Calculated properties

Formula, Symmetry, Case, Method, Result
MgZn2O3, I4/mmm, +1.5% biaxial strain in the (001) plane, WC, volume 9.8 Å³/atom
MoPd₉Ag₂, P4/mmm, -, r2SCAN, resistivity–mean free path product along the worst axis 13.8 ×10⁻¹⁶ Ω m²